L12 Fe$_3$Ge
functional: GGA-PBEsol
total spin moment per formula unit: 6.31 μB

TlTe [Fm$\bar{3}$m, #225]
functional: r2SCAN+rVV10
magnetic moment: 0.00 μB/formula unit